DFT results

| Formula | Space group | Method | Result |
|---|---|---|---|
| strontium metaniobate (SrNb2O6) | P21/c | r2SCAN meta-GGA | rms displacement along one axis at 0 K (Sr) 0.040 Å; rms displacement along one axis at 0 K (Nb) 0.032 Å; rms displacement along one axis at 0 K (O) 0.056 Å |
| Sc2CO | R-3m | r2SCAN meta-GGA | vibrational free energy (50 K) 66 meV/atom; vibrational free energy (100 K) 66 meV/atom; vibrational free energy (200 K) 59 meV/atom; vibrational free energy (298 K) 46 meV/atom; vibrational free energy (600 K) -32 meV/atom; vibrational free energy (1000 K) -192 meV/atom |